According to DFT (r2SCAN), PdAl2 intermetallic [Fm-3m] has a T_c (μ* = 0.10) of 0.90 K and a T_c (μ* = 0.16) of 0.14 K.

At the DFT (r2SCAN) level, BaZn(SeO3)2 [P2_1/c] shows a heat of formation of -1.63 eV/atom.